hybrid DFT (HSE06) gives Ba$_3$AlN$_3$ in P2$_1$/c a calculated band gap of 2.19 eV.
DFT (r2SCAN) predicts that Mn$_5$Ge$_2$ in Ibam has a formation energy of -0.17 eV/atom.
r²SCAN+U gives Tl$_2$NiCl$_3$F in Immm a hole mass (along b) of 0.42 m_e and a hole mass (along a) of 0.58 m_e.
r²SCAN+SOC gives HgZnPb2Bi4 in I-4 (on the lattice of HgZnSn2Bi4) a calculated band gap of 0.00 eV.